First-principles data

r2SCAN+rVV10 predicts that GePo [R3m, no. 160] has a unit-cell volume (hexagonal axes, Z = 3) of 176.4 Å³.

r²SCAN gives Cu3HgTe4 [P-43m, no. 215] a unit-cell volume of 195.8 Å³ and a number of atoms in the cell of 8.

SCAN gives CdCr2Se4 spinel a unit-cell volume of 1253 Å³ and a number of atoms in the cell of 56.

r²SCAN gives CaNbVO6 [P1] a unit-cell volume (9 atoms) of 117.0 Å³.

HSE06 gives Ga2O3 [R-3] a unit-cell volume (hexagonal axes) of 303.1 Å³ and a number of atoms in the cell of 30.

HSE06 predicts that SrTeO3 [Pbcn, no. 60] has a unit-cell volume (80 atoms) of 1570 Å³ and a volume per atom of 19.63 Å³.

r2SCAN-L gives Ga2GeTe [I-42d] a unit-cell volume of 427.0 Å³ and a number of formula units Z of 4.

HSEsol gives Mn2Au3Cu [P4/mmm, no. 123] (remark: doubtful: it relaxed to a cell whose proportions differ from the given one's by over 8%) a unit-cell volume of 94.57 Å³ and a number of formula units Z of 1.

HSEsol gives Zn2GeS4 [I-4, no. 82] a unit-cell volume (14 atoms) of 282.1 Å³.

EAM (force field) gives Ni3Pt [P63/mmc, no. 194] a unit-cell volume (Z = 2) of 91.41 Å³.

r2SCAN+rVV10 gives Ca2PbI6 [R-3m, no. 166] a unit-cell volume (hexagonal axes, 27 atoms) of 1106 Å³.

rVV10 gives Pd2Si [Immm, no. 71] a unit-cell volume of 88.23 Å³ and a number of atoms in the cell of 6.

r²SCAN predicts that InRhVO6 [P-1, no. 2] has a unit-cell volume (Z = 4) of 389.9 Å³ and a volume per atom of 10.83 Å³.

r2SCAN+D3(BJ) predicts that HfSn2S4Se2 [C2/m, no. 12] has a unit-cell volume of 431.0 Å³, a number of formula units Z of 2 and a volume per atom of 23.94 Å³.

SevenNet-0 (machine-learned potential) gives K4SeSO6 [P3m1, no. 156] a unit-cell volume (12 atoms) of 234.8 Å³.

r²SCAN predicts that NbSi2 [Cmcm] has a unit-cell volume of 180.2 Å³, a number of formula units Z of 4 and a volume per atom of 15.02 Å³.